First-principles data

Formula & Symmetry & Theory & Relative energy vs. F$\bar{4}$3m ordering [meV atom⁻¹] \\
\hline
CaTiIrAl & P4/nmm, no. 129 & r2SCAN & 98.71 \\